Within r2SCAN, Ag2 Ga1 Sr5 in I4/mcm is found to have a spin polarisation at the Fermi level of 11 %.
Barium replacing strontium (Ba_Sr) (18-fold site) in Ag9 In2 Sr3 in C2/m (1-in-6 replacement) was studied in HSE06, where its ΔE_sub equals -0.16 eV.
Co2 F6 Fe1 in P42/mnm (calculated at 300 K) was studied in r2SCAN+U, where its upper cut-off frequency enclosing 50% of the integrated spectral thermal conductivity κ(ω) for 100 nm grains equals 93 1/cm and its upper cut-off frequency enclosing 90% of the integrated spectral thermal conductivity κ(ω) for 100 nm grains equals 208 1/cm.
Within r2SCAN, Sc6MgTe2 in P-62m is found to have an electric field gradient V_zz at Mg of 0.73 ×10²¹ V/m², an asymmetry parameter η of the Mg EFG tensor of 0.00, a magnitude of e²qQ/h at the Mg site of 3.51 MHz, a highest NQR transition frequency for Mg of 1.05 MHz, an electric field gradient V_zz at Te of -6.25 ×10²¹ V/m² and an asymmetry parameter η of the Te EFG tensor of 0.00.